DFT results

Nb₂NiBa₃O₉ (#164) by LC-ωPBE (remark: other calculations of this phase find no net moment) => magnetic moment per formula unit 2.00 μB
IrReLaSi₂ (#119) by r²SCAN => total magnetic moment 0.00 μB/formula unit